DFT results

* O9Sc4Sr3 in R3: rigid-ion Morse (force field) (remark: doubtful) volume 13.9 Å³ per atom
* BaO2Y2 in I4/mmm: LAK volume 30.1 Å³ per atom
* Fe2GaGe in Fm-3m: r2SCAN volume 11.5 Å³ per atom
* AgLa2Pt4Zn3 in C222: HSE06 volume 20.0 Å³ per atom